Simulation summary

With HSE06, we obtain for KTaF6 (R-3) a formation energy of -3.40 eV per atom.
Calculations on BaFeF4 (Cmc21) with PBEsol+U (remark: signs depend on the cell's orientation) yield a piezoelectric stress coefficient (e15) of -0.05 C/m², a piezoelectric stress coefficient (e24) of 0.50 C/m², a piezoelectric stress coefficient (e31) of 0.02 C/m², a piezoelectric stress coefficient (e32) of -0.18 C/m² and a piezoelectric stress coefficient (e33) of -0.43 C/m².
With r2SCAN+rVV10, we obtain for CaAg3Cl6 (P-1) an energy above hull of 62 meV/atom, a cohesive energy of 3.20 eV/atom and a density of 3.91 g/cm³.
With r2SCAN+U shifted to the HSE06 gap, we obtain for BaDyFe2O5 (Pmma) (remark: 4f levels left out) a calculated onset above band gap of 0.41 eV, an onset of direct absorption at 10 per μm of 3.25 eV, a direct absorption at 589 nm of 0.15 per μm and an efficiency of an ideal solar cell 0.5 μm thick by direct absorption of 8.1 %.
With r2SCAN+rVV10 and r2SCAN, we obtain for Pb9TiO11 (P4) an elastic constant (C16) of -31.2 GPa.
With HSE06, we obtain for In vacancy in BaLa2In2O7 (P42/mnm) a transition level above valence band (+3/+1) of 0.67 eV, a transition level below conduction band (+3/+1) of 3.41 eV, a transition level above valence band (+1/0) of 1.17 eV, a transition level below conduction band (+1/0) of 2.92 eV, a transition level above valence band (0/-3) of 1.24 eV and a transition level below conduction band (0/-3) of 2.85 eV.
With a learned potential, harmonic, on a structure that the potential relaxed and DFT didn't, we obtain for 3R-CaGe2 (R-3m) a lowest optical phonon at Γ (negative if imaginary) by a learned potential of 148 cm⁻¹, a highest phonon at Γ without the LO shift by a learned potential of 238 cm⁻¹, a lowest phonon among the waves that double the cell (negative if imaginary) by a learned potential of 67 cm⁻¹, a most imaginary phonon (negative, or 0 if there is none) by a learned potential of 0 cm⁻¹, a top of the phonon spectrum by a learned potential of 251 cm⁻¹ and a mean phonon frequency by a learned potential of 166 cm⁻¹.
With PET-OMat-S (machine-learned potential), we obtain for YTiB4 (P6/mmm) an elastic constant C44 of 205.4 GPa, a Poisson's ratio (Hill average) of 0.111, a longitudinal speed of sound in a polycrystal of 9.668 km/s, a transverse speed of sound in a polycrystal of 6.394 km/s and an elastic Debye temperature of 961.3 K.
With r²SCAN, we obtain for ScZr3C2 (P-3m1) a colour CIELAB (L*) of 63, a colour CIELAB (a*) of 12, a colour CIELAB (b*) of -4 and a colour CIELAB (C*) of 13.
Calculations on ScGe2GaSeS4 (Cm) (lattice parameters set to ScGe2SbSeS4 values) with PBEsol yield a lowest optical phonon at the zone centre (negative if imaginary) of -123.9 cm⁻¹.
Calculations on BaAu2GaSn (P4/nmm) with r²SCAN yield a reflectance (450 nm) of 50 %, a reflectance (550 nm) of 60 %, a reflectance (633 nm) of 60 % and a reflectance (650 nm) of 60 %.
Calculations on Be4MnSe5 (I-4) with r²SCAN yield a formation energy of -0.90 eV per atom.
With r2SCAN with HSE06 band edges, we obtain for interstitial O in K3VO3S (P21/m) (in the growth that favours it most) a formation energy with Fermi level at valence band top (charge +1) of 1.12 eV, a formation energy with Fermi level at valence band top (charge 0) of 1.77 eV, a formation energy with Fermi level at valence band top (charge -1) of 4.83 eV and a formation energy with Fermi level at valence band top (charge -2) of 8.00 eV.
With r2SCAN+rVV10, we obtain for AuAl5Te8 (P-42m) (at 600 K) a lattice thermal conductivity within one 100 nm grain (a) of 0.72 W/(m K), a lattice thermal conductivity within one 100 nm grain (b) of 0.72 W/(m K) and a lattice thermal conductivity within one 100 nm grain (c) of 0.25 W/(m K).
With r²SCAN, we obtain for Rh5Ir (Cmmm) a permittivity at 633 nm (ε1) of -38 and a permittivity at 633 nm (ε2) of 36.
With r²SCAN, we obtain for BaPd2Au (R-3m) a volume of 21.3 Å³ per atom.
With r2SCAN+U, we obtain for Zn2FeTeO6 (P1) an energy above hull of 61 meV/atom, a density of 6.24 g/cm³ and a formation energy with spin-orbit coupling of -1.492 eV/atom.
With r2SCAN+rVV10, we obtain for NbSe2ICl (P-1) a field gradient Vzz (Nb) of 6.89 ×10²¹ V/m², a field gradient's asymmetry (Nb) of 0.52, a quadrupole coupling size (Nb) of 53.3 MHz, a highest NQR line (Nb) of 8.68 MHz, a field gradient Vzz (I) of -41.6 ×10²¹ V/m² and a field gradient's asymmetry (I) of 0.69.
With r2SCAN+rVV10, we obtain for La6Al2SiSe14 (P3) a shear modulus of 27.8 GPa, a Young's modulus of 71.4 GPa, a Poisson ratio of 0.29, a density of 5.56 g/cm³, a hydrostatic bulk modulus of 55.5 GPa and a universal anisotropy index of 0.21.
Calculations on Sn2SeBrCl (P2/c) with r2SCAN+rVV10 yield a calculated band gap of 1.04 eV.
Calculations on a U2PdGa3(11-20) slab (P63/mmc) with r²SCAN yield a surface energy of 1.41 J/m².
Calculations on AgCoPd2As2 (P-4m2) (lattice parameters set to RhCoPd2As2 values) with r2SCAN+rVV10 yield a net magnetic moment of 0.24 μB per atom.
Calculations on BiSc3(BO3)4 (R32) with r²SCAN yield a bulk over shear modulus of 2.89, a longitudinal sound speed of 7.36 km/s, a transverse sound speed of 3.58 km/s, a mean sound speed of 4.03 km/s, a Debye temperature of 539 K and a minimum lattice thermal conductivity of 1.6 W/(m K).
With r²SCAN, we obtain for SmCuSn (P63mc) a resistivity rise at 300 K of 0.35 % per K, a resistivity at 77 K of 6.1 μΩ cm, a resistivity of 8nm wire along best of three axes at 300 K of 85 μΩ cm, a current weighted mean free path at 300 K of 31 nm, a Drude lifetime at 300 K of 44 fs and an electronic thermal conductivity by Wiedemann Franz at 300 K of 22 W/(m K).
Calculations on V_{O} in Ba4Nb2O9 (P63/m) (Wyckoff 12i, at 0.11 0.36 0.61 in direct coordinates) with r2SCAN with HSE06 band edges (remark: further charges may be stable) yield a transition level above valence band (+2/0) of 3.60 eV, a transition level below conduction band (+2/0) of 1.56 eV, a transition level above valence band (0/-1) of 4.43 eV and a transition level below conduction band (0/-1) of 0.73 eV.
Calculations on Fm-3m SrF2(110) on F-43m ZnSe(110) with r2SCAN+rVV10 yield a work of separation of 0.647 J/m², a shortest distance across of 2.07 Å and an interface dipole of -2.36 eV.
Calculations on Cu3Sn(PO4)4 (Pm) with HSE06 yield a sizes of the largest moments within atomic spheres (Cu) of 0.76 μB.
Calculations on Al_{Nb} in BaAlNbO5 (C2/c) with r2SCAN with HSE06 band edges yield a zero phonon line (electron capture at charge -1) of 2.49 eV, a relaxation energy (electron capture at charge -1) of 1.13 eV, a mean phonon energy (electron capture at charge -1) of 67 meV, a lower bound on the Huang Rhys factor (electron capture at charge -1) of 16.8, a classical barrier to nonradiative capture (electron capture at charge -1) of 0.41 eV and an emission peak if radiative (electron capture at charge -1) of 1.37 eV.
Calculations on GaSeS (Pmna) with r²SCAN yield a lowest optical phonon at the zone centre (negative if imaginary) of 47.52 cm⁻¹, a mean lattice thermal conductivity at 300 K of 2.517 W/(m K) and a mean lattice thermal conductivity at 300 K with a single isotope of each element of 2.541 W/(m K).
With r2SCAN+D3(BJ)+SOC, we obtain for LaY2Rh3C6 (C2) (remark: doubtful: it includes the strain energy of another functional's geometry) a formation energy of -0.47 eV per atom.
Calculations on MnFeNb4O12 (P21) with r2SCAN+U yield a mean Bader charge (Mn) of 1.63 e, a mean Bader charge (Fe) of 1.56 e, a mean Bader charge (Nb) of 2.84 e and a mean Bader charge (O) of -1.21 e.
With PBEsol, we obtain for InGaAl2AsPSb2 (P1) a volume of 26.3 Å³ per atom.